Simulation summary

Formula  Symmetry  Theory  Bulk modulus divided by modulus of rigidity  P-wave velocity V_P [km/s]  Shear sound velocity [km/s]  Average elastic wave velocity v_m [km/s]  Debye temperature [K]  Amorphous limit of the lattice thermal conductivity [W m⁻¹ K⁻¹]
europium tantalum oxide EuTa2O6  P4/mmm, tetragonal  r2SCAN  2.27  6.50  3.42  3.83  477  1.3